DFT results

When an isolated sheet of 2H-WS₂ (P6₃/mmc, hexagonal) (4L) is calculated with rev-vdW-DF2, the cleavage energy is 0.4 J/m².
We ran rVV10 on an isolated sheet of ordered SnS₀.₅Se₁.₅ (Cm, monoclinic) (1L) and found that its cleavage energy is 0.4 J/m².